Simulation summary

SrS [Fm-3m], on the lattice of CaS by LAK → hole conductivity effective mass (directional harmonic mean) 0.518 m_0
GeC (germanium carbide) [No. 166], -1.2% uniaxial strain along [0001] by GLLB-SC → hole conductivity effective mass (directional harmonic mean) 0.316 m_0
ordered In0.5Ga0.5N [No. 115] by MS2 (remark: doubtful: the gap is so narrow that the bands may be inverted) → hole conductivity effective mass (directional harmonic mean) 0.089 m_0
ordered Mg0.5Zn0.5O [No. 123], +2.4% biaxial strain in the (001) plane, other dimensions held by AM05 → hole conductivity effective mass (directional harmonic mean) 0.750 m_0, strain energy per atom 12.06 meV per atom, mean biaxial stress (tension positive) 7.960 GPa
wurtzite ZnO [P63mc] by DFT (r2SCAN) → hole conductivity effective mass (directional harmonic mean) 0.571 m_0 [experiment: hole mass 0.59 m_e (overall value)]
rock-salt barium telluride [No. 225], -0.75% uniaxial strain along [110] by DFT (PBEsol) → hole conductivity effective mass (directional harmonic mean) 0.363 m_0, Hill shear modulus 17.94 GPa, VRH Young's modulus 45.48 GPa, strain energy per atom 0.290 meV per atom, uniaxial tensile stress (negative in compression) -0.264 GPa
pyrite iron(II) disulfide [No. 205], at 15 GPa by DFT (PBE) (remark: doubtful) → hole conductivity effective mass (directional harmonic mean) 2.909 m_0
cuprite (copper(I) oxide), -0.5% biaxial strain in the (001) plane by PBE+D3 → hole conductivity effective mass (directional harmonic mean) 0.328 m_0 [experiment: unstrained Cu2O (Pn-3m): hole mass 0.58 m_e (cyclotron resonance)]